First-principles data

According to r2SCAN, Pb2MgO5 (space group Cmcm) has a hull distance of 48 meV/atom, an E_coh of 4.13 eV/atom, a calculated density of 7.40 g/cm^3 and a ΔH_f (incl. SOC) of -1.372 eV/atom.
At the r²SCAN+rVV10 level, Ca3LaAs3 (space group P213) shows a hull distance of 0.0 meV/atom, an E_coh of 4.39 eV/atom and a calculated density of 4.40 g/cm^3.
According to r2SCAN, CoPSe (space group P21/c) has a hull distance of 0.0 meV/atom, an E_coh of 4.02 eV/atom and a calculated density of 6.28 g/cm^3. When CoPSe (pyrite type, high-pressure modification, Pa-3) is measured, the density is 6.29 g/cm³ (298 K, X-ray density).
According to r2SCAN, Zr2(AsO4)2(SO4) (space group Cc) has a hull distance of 0.0 meV/atom, an E_coh of 5.41 eV/atom and a calculated density of 3.28 g/cm^3.
According to r²SCAN+rVV10, KNaOsBr6 (space group P-31c) has a hull distance of 64 meV/atom, an E_coh of 3.09 eV/atom, a calculated density of 4.22 g/cm^3 and a ΔH_f (incl. SOC) of -0.927 eV/atom.
At the r²SCAN+U level, ScPuO5 (space group C2/c) shows a hull distance of 193 meV/atom and a calculated density of 6.29 g/cm^3.
According to r2SCAN, Ca2O(SO4) (space group C2/m) has a hull distance of 99 meV/atom, an E_coh of 5.16 eV/atom and a calculated density of 2.93 g/cm^3.